Simulation summary

1. tetragonal AuPd<sub>3</sub> in I4/mmm: r²SCAN density of states at the Fermi level with spin-orbit coupling 1.34 per eV per atom
2. R-3m Ti8C5(01-12) on Fm-3m MgO(100), fit 2: r2SCAN+rVV10 with HSE06 band edges (remark: this method failed a lab check: a barrier's change between two metals on one substrate) E<sub>c</sub> − E<sub>F</sub> at the interface 2.98 eV, E<sub>F</sub> − E<sub>v</sub> at the interface 3.71 eV
3. orthorhombic AcAsO<sub>2</sub>Ti in Cmcm: HSE06 calculated band-gap energy (incl. SOC) 0.05 eV
4. triclinic C<sub>13</sub>H<sub>9</sub>ClO<sub>2</sub> in P-1: r2SCAN+rVV10 formation energy from the elements -0.15 eV atom⁻¹